crystal	space group	functional	volume of the conventional unit cell [Å³]	number of formula units Z	volume per atom [Å³]
Ba₂Ge₃Zn₆	P6̄2m	r²SCAN	236.1	1	21.46